{"formula": "Nb4NiRu5", "sg": "C2/m", "xc": "r²SCAN", "worst-axis ρ0λ [×10⁻¹⁶ Ω m²]": 30.1}
{"formula": "Sr6Te5", "sg": "C2/m", "xc": "r2SCAN+rVV10", "average electron effective mass [mₑ]": 0.53}
{"formula": "ScIr3B2 (scandium iridium boride)", "sg": "No. 191", "xc": "r²SCAN", "remark": "the magnetic order is undecided", "maximum on-site magnetic moment [μ_B]": 0.25, "magnetisation μ0M [T]": 0.00, "absolute DOS spin polarization at EF [%]": 0.00, "energy of the lowest non-ferromagnetic order relative to the ferromagnetic state [meV per magnetic atom]": -1}
{"formula": "Na-Ca-Bi compound NaCaBi", "sg": "No. 216", "xc": "r2SCAN50", "theoretical lowest direct bandgap [eV]": 3.429}
{"formula": "ordered CdTe0.5S0.5", "sg": "No. 160", "xc": "r2SCAN+rVV10", "mean net atomic charge of Cd from Bader analysis [e]": 0.77, "mean net atomic charge of Te from Bader analysis [e]": -0.61, "mean net atomic charge of S from Bader analysis [e]": -0.93}
{"formula": "HfZr2N (hafnium zirconium nitride)", "sg": "No. 5", "case": "+1% axial strain in the [100] direction", "xc": "r²SCAN", "theoretical band gap [eV]": 0.00}
{"formula": "LaBi3O6 (lanthanum bismuth oxide)", "sg": "No. 121", "xc": "r2SCAN+rVV10", "density [g cm⁻³]": 8.07, "energy relative to competing phases [meV/atom]": 15, "cohesive energy [eV per atom]": 4.86}
{"formula": "C18H10N2O", "sg": "P-1", "xc": "r2SCAN+rVV10", "energy above the convex hull [meV/atom]": 280, "cohesive energy [eV per atom]": 5.57, "density [g cm⁻³]": 1.45}
{"formula": "TiCo4Al", "sg": "F-43m", "xc": "r²SCAN", "DOS at the Fermi level [per eV per atom]": 1.04}
{"formula": "Y2SiSe(11-20) surface", "sg": "No. 166", "case": "10.1 Å thick layer", "xc": "HSE", "theoretical band gap [eV]": 0.00}
{"formula": "W-Sn compound W3Sn", "sg": "No. 223", "xc": "r²SCAN", "reflectance at 589 nm [%]": 55.02, "index of refraction at 589 nm": 4.607, "index of refraction at 193 nm": 1.777, "absorption index k at 193 nm": 2.431}
{"formula": "SnHf2S4Se2", "sg": "No. 156", "xc": "r2SCAN+D3(BJ)", "reciprocal of the direction-averaged inverse hole effective mass [mₑ]": 0.341, "median optical transition energy [eV]": 5.080}
{"formula": "TiO2(100) (P4_2/mnm)/cubic C(110) interface", "xc": "r2SCAN+rVV10", "shortest nearest-neighbour distance across the interface [Å]": 1.39}
{"formula": "AlPSeS3", "sg": "No. 1", "xc": "r²SCAN", "mean atomic volume [A^3/atom]": 23.8}
{"formula": "BiAgSTe", "sg": "No. 160", "xc": "r²SCAN", "lowest zone-center optical phonon frequency (negative if imaginary) [cm^-1]": 54.94, "average high-frequency dielectric constant": 19.72, "zero-frequency electronic refractive index (directional average)": 4.441}
{"formula": "ZnV2O4 (zinc vanadium oxide)", "sg": "No. 1", "xc": "r2SCAN+U", "average electron effective mass [mₑ]": 8.00}